Computed values

## NiMnVS4 in Imma
DFT-r2SCAN results
log moment slope with log volume: 1.14
hydrostatic bulk modulus: 80.5 GPa

## CoVBr6 in C2/m
DFT-HSE06 results
sizes of the largest moments within atomic spheres (Co): 2.65 μB
sizes of the largest moments within atomic spheres (V): 1.08 μB

## Hg2CdTe2S in Cmc21
r2SCAN+rVV10 results
bulk modulus: 48 GPa

## amorphous Si0.1Hf0.9O2/4H-SiC insulator-semiconductor interface
r2SCAN with hybrid band edges results
remark: a learned potential made the glass
hole barrier: 2.24 eV

## B20 CoSi in P213, at 600 K
DFT-r2SCAN results
frequency below which heat is carried (50%): 127 cm-1
frequency below which heat is carried (90%): 247 cm-1

## Ba6SbS2Cl3 in C2/m
r2SCAN+rVV10 results
plasma frequency: 2.88 eV
rms Fermi velocity: 5.64 ×10⁵ m/s
resistivity times mean free path: 34.4 ×10⁻¹⁶ Ω m²
lowest plasma frequency: 2.77 eV
highest plasma frequency: 2.94 eV
resistivity times mean free path along best axis: 32.4 ×10⁻¹⁶ Ω m²

## ZnWF6 in R-3
r2SCAN+U results
magnetisation: 0.22 T

## Y4MgCu3 in Pmmm
DFT-r2SCAN results
mean Bader basin volume (Y): 18.3 Å³
mean Bader basin volume (Mg): 19.6 Å³
mean Bader basin volume (Cu): 28.3 Å³

## CsRbSiTe2S in C2/m
r2SCAN+rVV10 results
energy above hull: 11 meV/atom
cohesive energy: 3.41 eV/atom
density: 3.78 g/cm³
formation energy with spin-orbit coupling: -0.985 eV/atom

## Rb3MoCl6 in P-31c
r2SCAN + SOC results
orbital moments (spins along c, Mo): -0.058 μB
orbital moments (spins along [1 −1 0], Mo): -0.057 μB

## Ca4As3 in Pbam
r2SCAN+rVV10 results
electron density of states mass: 1.3 m_e
effective density of conduction states at 300 K: 3.9e+19 per cm³
distance to the next conduction band: 0.00 eV
hole mass: 0.80 m_e
hole density of states mass: 0.90 m_e
effective density of valence states at 300 K: 2.1e+19 per cm³

## Y3InN in Pm-3m
DFT-r2SCAN results
field gradient Vzz (Y): -15.3 ×10²¹ V/m²
field gradient's asymmetry (Y): 0.00
field gradient Vzz (In): 0.00 ×10²¹ V/m²
field gradient Vzz (N): 0.00 ×10²¹ V/m²

## wurtsalt ZnZrN2 in P3m1
an optimally tuned hybrid with spin-orbit coupling results
calculated band gap: 3.13 eV

## V8Al4C3N in P-3m1
DFT-r2SCAN results
reflectance (450 nm): 48 %
reflectance (550 nm): 46 %
reflectance (633 nm): 41 %
reflectance (650 nm): 40 %

## SrV(AsO4)2 in C2/m
r2SCAN+U results
hole mass (along b): 3.5 m_e
hole mass (at 3° from the normal to the bc plane): 15 m_e

## La3Pa2UN6 in C2/m
DFT-r2SCAN results
nearest neighbours (Pa–N): 2.38 Å
nearest neighbours (U–N): 2.38 Å
nearest neighbours (La–N): 2.74 Å

## (110) PdCu2Al surface in F-43m, 6.3 Å film
DFT-PBEsol results
remark: doubtful
density of states within about 0.2 eV of the Fermi level: 0.444 states/eV per atom

## HgInPSe in R3m
DFT-r2SCAN results
bulk modulus: 59 GPa

## interface between crystalline MoN and amorphous ZrO2
r2SCAN with HSE06 band edges results
remark: a learned potential made the glass; doubtful
hole barrier: 3.663 eV

## EuAuIn2 in Cmcm
DFT-r2SCAN results
states at Fermi level with spin-orbit coupling: 0.79 per eV per atom

## kesterite Ag2ZnGeS4 in I-4
AMSET without the carriers' screening of phonons (r2SCAN's bands fitted to HSE06's, with spin-orbit coupling) results
share of polar phonons in the pure crystal's scattering of electrons at 600 K: 92 %
ratio of the best axis's peak power factor with electrons at 600 K by AMSET to the worst axis's at that doping: 1.0
peak power factor with electrons at 600 K by AMSET along the best axis: 4.4 μW/(cm K²)
conductivity with 10¹⁹ electrons per cm³ at 600 K by AMSET: 109 S/cm
mobility with 10¹⁹ electrons per cm³ at 600 K by AMSET: 68 cm²/(V s)

## Mg6SiO8 in Fm-3m
DFT-HSE06 results
electronic permittivity: 2.84
refractive index: 1.69
birefringence: 0.000
reflectance below the gap: 0.065
electronic polarisability: 13.0 Å³ per formula unit

## K2PtAs2 in Cmcm
DFT-HSE06 results
calculated band gap: 0.97 eV

## Sc5Pd4Si6 in Immm
DFT-r2SCAN results
states at the Fermi level per eV per atom of its element (Sc 3d): 0.53
states at the Fermi level per eV per atom of its element (Pd 4d): 0.12
states at the Fermi level per eV per atom of its element (Si 3p): 0.15

## Sr8In2Sn in Immm
DFT-r2SCAN results
magnetisation: 0.039 T
spin polarisation at Fermi level: 4 %

## Ba2H3Cl in P-3m1
DFT-PBEsol results
remark: without LO-TO splitting
highest zone-center phonon: 922 cm-1

## LaAlO3 in R-3c, K migration by the interstitial mechanism, rhombohedral, charge +1
DFT-r2SCAN results
migration barrier (in all three dimensions): 1.34 eV

## SrLa2Mg in P4mm
DFT-r2SCAN results
formation energy: 0.00 eV/atom

## a-Sn0.47In0.44W0.09Ox
r2SCAN+rVV10 results
remark: a learned potential made the glass
Cahill-Pohl minimum thermal conductivity at 300 K: 0.88 W/(m K)
Cahill-Pohl minimum thermal conductivity at high temperature: 0.97 W/(m K)
longitudinal speed of sound: 4.74 km/s
transverse speed of sound: 2.48 km/s

## Nb4RuAlN2 in P-6m2
PET-MAD-S 1.6 (machine-learned potential) results
lowest optical phonon at the zone centre (negative if imaginary): 54.90 cm⁻¹

## C2ZnN2 in I-42d, on the lattice of C2HgN2
HSE06+D3 results
remark: doubtful
hole mass (harmonic mean over directions): 4.489 m_e

## C9H14N2O2S2 in P-1
r2SCAN+rVV10 results
mean Bader charge (C): 0.43 e
mean Bader charge (H): 0.07 e
mean Bader charge (O): -1.19 e
mean Bader charge (N): -1.25 e
mean Bader charge (S): 0.01 e